[MACE-MPA-0 (machine-learned potential)] TiRuO₄ [Cmmm]: unit cell volume (12 atoms) = 131.3 Å³, volume per atom = 10.94 Å³